Calculated properties

tetragonal BaBi4Mg2Sr (space group I4mm), Pb incorporated on the Bi sublattice (Pb_Bi) (site 2 of 3), 1 out of 20 by HISS → computed HOMO-LUMO energy gap ΔE_HL 0.000 eV
chalcopyrite BCuSe2, P incorporated on the Cu sublattice (P_Cu), 1 out of 8 by vdW-DF3-opt2 → computed HOMO-LUMO energy gap ΔE_HL 0.832 eV
triclinic ordered InP0.75Sb0.25 (space group P1), neutral In monovacancy (V_In) (site 3 of 4), cell size N_atoms = 32 by DFT-r2SCAN → computed HOMO-LUMO energy gap ΔE_HL 0.000 eV
TaAs (space group I41md), W substituting for Ta, 1 in 18 by rev-vdW-DF2 → computed HOMO-LUMO energy gap ΔE_HL 0.000 eV
orthorhombic Al2AsIn2P3 (space group Fmm2), neutral In self-interstitial (In_i), cell size N_atoms = 32 by DFT-HSE06 → computed HOMO-LUMO energy gap ΔE_HL 0.000 eV
Pb5SSe3Te (space group Cm) by rev-vdW-DF2+SOC → computed HOMO-LUMO energy gap ΔE_HL 0.029 eV
In7AlAs5Sb3 (space group Pm), Si substituting for As (site 1 of 5), 1 in 10 by DFT-HSE06 → computed HOMO-LUMO energy gap ΔE_HL 0.000 eV
monoclinic Pb4S7Sn3 (space group Cm), Sb incorporated on the S sublattice (Sb_S) (site 2 of 7), 1 out of 21 by DFT (LDA) → computed HOMO-LUMO energy gap ΔE_HL 0.000 eV
monoclinic Mn3Ni2O8 (space group C2/m), Cu incorporated on the Ni sublattice (Cu_Ni), 1 out of 8 by N12 → computed HOMO-LUMO energy gap ΔE_HL 0.138 eV
monoclinic La2O6W (space group P2_1/c), neutral O monovacancy (V_O) (site 1 of 3), cell size N_atoms = 36 by CAM-B3LYP → computed HOMO-LUMO energy gap ΔE_HL 4.510 eV, net spin magnetic moment per cell 2 Bohr magnetons, highest spin moment of any atom 0.542 Bohr magnetons
rhombohedral AgAuF6 (space group R-3), Hg incorporated on the Au sublattice (Hg_Au), 1 out of 4 by DFT-HSE06 (remark: doubtful: the moment doesn't fit the electron count, so bands are partly filled on this k-mesh) → computed HOMO-LUMO energy gap ΔE_HL 0.000 eV, net spin magnetic moment per cell 1.501 Bohr magnetons, highest spin moment of any atom 0.461 Bohr magnetons
rhombohedral GaIn5N6 (space group R3), O incorporated on the N sublattice (O_N) (site 4 of 4), 1 out of 12 by PBEsol+D3(BJ) → computed HOMO-LUMO energy gap ΔE_HL 0.000 eV
trigonal Al3As2Ga3P4 (space group P3m1), neutral P monovacancy (V_P) (site 1 of 4), cell size N_atoms = 48 by DFT-HSE06 → computed HOMO-LUMO energy gap ΔE_HL 0.000 eV